First-principles data

formula  space group  system  method  remark  result
Mn2Au3  I4/mmm  -  r²SCAN  -  magnetic moment per atom 0.00 μB/atom
La<sub>2</sub>O<sub>2</sub>Se  P-3m1, no. 164  -  r²SCAN  -  E<sub>f</sub> -3.40 eV per atom
ZrMnSe<sub>3</sub>  P2<sub>1</sub>/m, no. 11  -  r2SCAN+rVV10  -  rms displacement of Mn along the a axis at 298 K 0.115 Å; square root of the b-axis mean-square displacement of Mn at 298 K 0.127 Å; √⟨u_c²⟩ of Mn at 298 K 0.116 Å; rms displacement of Zr along the a axis at 298 K 0.110 Å; square root of the b-axis mean-square displacement of Zr at 298 K 0.091 Å; √⟨u_c²⟩ of Zr at 298 K 0.096 Å
CuRhO2  P63/mmc  -  r²SCAN  -  single-axis rms displacement u<sub>rms</sub> (Cu, 298 K) 0.106 Å; single-axis rms displacement u<sub>rms</sub> (Rh, 298 K) 0.057 Å; single-axis rms displacement u<sub>rms</sub> (O, 298 K) 0.071 Å
PbO/PtSe<sub>2</sub> van der Waals heterostructure  -  -  r2SCAN+rVV10  -  interfacial binding energy (E<sub>b</sub>) 13.5 meV/Å²; d<sub>interlayer</sub> 3.50 Å; dipole-induced potential step at the interface -0.460 eV
Pa<sub>2</sub>Pb<sub>2</sub>S<sub>7</sub>  Imm2, no. 44  -  r2SCAN + spin-orbit coupling  -  E<sub>g</sub> (r2SCAN+SOC) 0.54 eV
cobaltomenite (CoSeO3·2H2O)  -  -  r2SCAN+U  -  single-crystal elastic constant C11 138 GPa; single-crystal elastic constant C12 37.6 GPa; single-crystal elastic constant C13 34.2 GPa; single-crystal elastic constant C22 78.1 GPa; single-crystal elastic constant C23 32.5 GPa; single-crystal elastic constant C33 65.6 GPa
Cr<sub>2</sub>MgSi<sub>2</sub>  I4/mmm, no. 139  -  r²SCAN  -  modulus of rigidity (G) 41 GPa; Young's modulus 107 GPa
UCs<sub>2</sub>O<sub>4</sub>  I4/mmm, no. 139  (100)-oriented surface, t<sub>film</sub> = 4.4 Å  PBEsol+U  -  conduction band minimum below the vacuum level 1.28 eV
TaLiTeO<sub>6</sub>  P-31c, no. 163  -  r²SCAN  -  mean atomic volume 12.4 Å³/atom
triclinic Mo<sub>2</sub>Ag<sub>2</sub>O<sub>7</sub>  -  silver vacancy, Wyckoff position 2i (0.21, 0.21, 0.23), chemical potentials set by the decomposition products  r2SCAN with HSE06 band edges  further charges may be stable  defect formation energy at the valence band maximum (q = 0) 1.38 eV; defect formation energy at the valence band maximum (q = -1) 1.94 eV
C<sub>5</sub>H<sub>8</sub>Se<sub>3</sub>  C2/c, no. 15  in the unit cell of C<sub>5</sub>H<sub>8</sub>Te<sub>3</sub>  rVV10  doubtful  hole effective mass (harmonic mean over directions) 2.428 m0
MnMg<sub>4</sub>Te<sub>5</sub>  I-4, no. 82  -  HSE  -  computed minimum direct band gap 3.28 eV; computed electronic band gap E<sub>g</sub> with SOC included 3.06 eV
CeNiP  P63/mmc  -  r²SCAN  -  mean atomic volume 18.0 Å³/atom
PdCa<sub>4</sub>O<sub>6</sub>  R-3c, no. 167  -  r²SCAN  -  phonon cutoff frequency 637 cm⁻¹; highest zone-centre LO frequency 637 cm⁻¹; average phonon frequency ⟨ω⟩ 319 cm⁻¹; T<sub>D</sub> derived from the average phonon frequency 611 K; largest frequency gap in the phonon band structure 14 cm⁻¹; phonon zero-point energy E<sub>ZP</sub> 59.2 meV/atom
Cu<sub>6</sub>La<sub>2</sub>Ba<sub>4</sub>O<sub>13</sub>  Fmmm, no. 69  -  r²SCAN  -  mean atomic volume 14.6 Å³/atom